crystal; space group; functional; remark; result
Na2ThPuF8; I-4m2; r2SCAN meta-GGA; -; "cell volume 356.9 Å³; number of formula units Z 2"
Ti2RuPt5; Pbam; r2SCAN meta-GGA; -; "cell volume 237.0 Å³; number of atoms in the cell 16"
CuNi3O; Pm-3m, cubic; r2SCAN meta-GGA; -; "cell volume 52.50 Å³; number of atoms in the cell 5"
GaAlSe3; Cc; r2SCAN+D3(BJ)-ATM; -; cell volume (Z = 4) 497.2 Å³
Zn3Mg2SSe4; Cm, monoclinic; PET-OMat-S (machine-learned potential); -; "cell volume 483.4 Å³; number of atoms in the cell 20"
BiBaSe2F; P4/nmm, tetragonal; HSE06 hybrid DFT; -; cell volume (Z = 2) 271.5 Å³
NiPdCo2; Pmmm, orthorhombic; EAM (force field); -; "cell volume 48.74 Å³; number of atoms in the cell 4"
V2NiO6; C2/c, monoclinic; r2SCAN+U; -; "cell volume (36 atoms) 472.0 Å³; volume per atom 13.11 Å³"
Mg2CdS3; Cc; r2SCAN+rVV10; -; "cell volume 558.9 Å³; number of formula units Z 4"
Ni2IrO5; Cc; r2SCAN+U; -; "cell volume 334.1 Å³; number of formula units Z 4; volume per atom 10.44 Å³"
CoCaO2; P4/mmm, tetragonal; rigid-ion Morse (force field); doubtful: it relaxed to a cell whose proportions differ from the given one's by over 8%; "cell volume 48.79 Å³; number of atoms in the cell 4; volume per atom 12.20 Å³"
L12 PbPd3; -; r2SCAN meta-GGA; -; "cell volume (Z = 1) 67.48 Å³; volume per atom 16.87 Å³"
Al3Mn4Si; P4/mmm, tetragonal; PET-OMat-S (machine-learned potential); -; "cell volume 98.44 Å³; number of formula units Z 1; volume per atom 12.31 Å³"
CsRbMoO4; P63mc; DFT (PBE); -; cell volume (Z = 2) 360.6 Å³
SnPbSe2; P4/mmm, tetragonal; r2SCAN+rVV10; -; "cell volume 111.8 Å³; number of formula units Z 1"
Sn5HgRh4NbSc4Li5; I-4, tetragonal; r2SCAN meta-GGA; -; cell volume (40 atoms) 677.6 Å³
ZnSiPAs; Cc, monoclinic; DFT (PBEsol); -; "cell volume 319.0 Å³; number of atoms in the cell 16; volume per atom 19.94 Å³"
BaAuH3; P4/mbm; r2SCAN meta-GGA; -; "cell volume 141.7 Å³; number of formula units Z 2; volume per atom 14.17 Å³"
IrCa3O6; R-3, rhombohedral; MACE-MPA-0 (machine-learned potential); -; "cell volume (hexagonal axes) 853.9 Å³; number of formula units Z 6"
Mn2LiP2; P-4m2, tetragonal; r2SCAN meta-GGA; -; "cell volume 89.65 Å³; number of atoms in the cell 5; volume per atom 17.93 Å³"
Co2O3; R-3c, rhombohedral; r2SCAN meta-GGA; -; "cell volume (hexagonal axes) 252.6 Å³; number of formula units Z 6"
Ruddlesden-Popper SnBa2O4; I4/mmm, tetragonal; r2SCAN+rVV10; -; "cell volume 227.5 Å³; number of atoms in the cell 14; volume per atom 16.25 Å³"
CaFe2S4; C2/c; r2SCAN meta-GGA; -; cell volume (Z = 4) 634.5 Å³
Ti2CsF6; C2/c, monoclinic; r2SCAN+U; -; cell volume (Z = 4) 606.2 Å³
RhAcGe3; I4mm, tetragonal; r2SCAN meta-GGA; -; "cell volume 207.1 Å³; number of formula units Z 2; volume per atom 20.71 Å³"
Nb2CSb MAX phase; P63/mmc; SevenNet-0 (machine-learned potential); -; cell volume (8 atoms) 129.9 Å³
Zr3ScN; Cmcm, orthorhombic; DFT (PBE); -; "cell volume 387.6 Å³; number of atoms in the cell 20; volume per atom 19.38 Å³"
TiGePo; R-3m, rhombohedral; r2SCAN+rVV10; -; cell volume (hexagonal axes, 18 atoms) 419.2 Å³
orthorhombic VCaO3; -; DFT (PBEsol); doubtful; cell volume (Z = 4) 209.2 Å³
LiAl2; Fm-3m; DFT-LDA; -; cell volume (12 atoms) 202.6 Å³
C9H12O4; P1, triclinic; r2SCAN+rVV10; -; "cell volume 420.0 Å³; number of formula units Z 2"
In2AuLaSi; Imm2, orthorhombic; MACE-MPA-0 (machine-learned potential); doubtful: it relaxed to a cell whose proportions differ from the given one's by over 8%; "cell volume (10 atoms) 236.4 Å³; volume per atom 23.64 Å³"